Calculated properties

Crystal, Symmetry, Theory, Remark, Total spin moment [μB per formula unit]
Pb2CoZnO4, #123, r2SCAN, another spin order may be lower, 2.47
Pb2GeO6, #60, SCAN, -, 0.00
Hf3In2N2, #166, r2SCAN, -, 0.00
MnCN2, P63/mmc, HISS, not the ground state, 5.0
Li4MgZn2S5, #115, r2SCAN, -, 0.00
MnGeSe4, P2/m, HSE06, other calculations of this phase find no net moment, 2.83
ReAl2Sn, #14, r2SCAN, -, 0.00
RbCu2F4, #15, r2SCAN+U, -, 0.00
Bi2ZrSnS6, P21/m, r2SCAN+rVV10, -, 0.00
Ca3Zn3W2O12, Ia-3d, r2SCAN, -, 0.00
HfZrVS6, #149, vdW-DF-C09, another spin order may be lower, 1.01
zircon-type YbVO4, -, HSE06+D3, in its own antiferromagnetic order, 0.00